Computed values

- Rb3CeBi2S6 (space group C2/m): r2SCAN+rVV10 magnetisation μ$_{0M}$ 0.034 T